First-principles data

Y3BiO6 (R-3); r2SCAN; conventional cell volume (hexagonal axes, Z = 6): 896.4 Å³
Au3Cu5 (Cmmm); EAM (force field); conventional cell volume: 222.1 Å³; number of atoms in the cell: 16
Cs2NaCuCl6 (Fm-3m); r2SCAN+rVV10; conventional cell volume: 1059 Å³; number of formula units Z: 4
RuSe2 (Pa-3); LDA; conventional cell volume (12 atoms): 203.0 Å³
C30H28F4N12O6 (P-1); r2SCAN+rVV10; conventional cell volume (Z = 1): 796.0 Å³
Sn3S2Se (P2/m); PET-OMat-S (machine-learned potential); conventional cell volume: 310.9 Å³; number of atoms in the cell: 12
LaY3Cu4 (P4/mmm); r2SCAN; conventional cell volume (Z = 1): 173.0 Å³; volume per atom: 21.62 Å³
La2GeBr2 (R-3m); r2SCAN+D3(BJ); conventional cell volume (hexagonal axes): 503.6 Å³; number of atoms in the cell: 15
In3AlAs2P2 (Cmm2); HSE06; conventional cell volume: 408.9 Å³; number of atoms in the cell: 16; volume per atom: 25.56 Å³
L12 Ni3Pd (Pm-3m); rVV10; conventional cell volume: 49.37 Å³; number of atoms in the cell: 4
YTi2Si2 (I4/mmm); r2SCAN; conventional cell volume (10 atoms): 185.3 Å³
MgHfIr2 (Fm-3m); PBEsol; conventional cell volume: 252.6 Å³; number of atoms in the cell: 16
Fr2CoO3 (Cmcm); r2SCAN+U; conventional cell volume (24 atoms): 566.2 Å³
Mg2HgZnSe4 (I-42m); r2SCAN+rVV10; conventional cell volume: 411.2 Å³; number of atoms in the cell: 16; volume per atom: 25.70 Å³
Tl2WF6 (P-3m1); CHGNet 0.3.0 (machine-learned potential); conventional cell volume: 161.8 Å³; number of formula units Z: 1
Cu2WO4 (R-3); r2SCAN; conventional cell volume (hexagonal axes): 1726 Å³; number of formula units Z: 18
In3GaSc2P6 (C222); PBEsol; conventional cell volume: 588.5 Å³; number of formula units Z: 2
ordered In0.8Al0.2N (R3m); r2SCAN; conventional cell volume (hexagonal axes, 30 atoms): 436.3 Å³
LiC2Se2 (C2/m); r2SCAN0; conventional cell volume (Z = 4): 421.5 Å³; volume per atom: 21.08 Å³
Ir3PdCu2 (P4mm); PBEsol; conventional cell volume: 79.88 Å³; number of atoms in the cell: 6
NiCdGa (Amm2); r2SCAN+rVV10; conventional cell volume: 200.5 Å³; number of atoms in the cell: 12; volume per atom: 16.71 Å³
ordered Mg0.5Cd0.5Se (Pmn2_1); B3PW91; conventional cell volume (8 atoms): 206.1 Å³
InSbTe2 (C2/m); PET-MAD-S 1.6 (machine-learned potential); conventional cell volume (Z = 4): 598.8 Å³
RbCuAg2Se2 (C2/m); r2SCAN+D3(BJ)-ATM; conventional cell volume (Z = 2): 345.8 Å³